Calculated properties

At the r²SCAN+rVV10 level, SiO2 (space group C2/m) shows a magnetic moment of 0.00 μB per formula unit.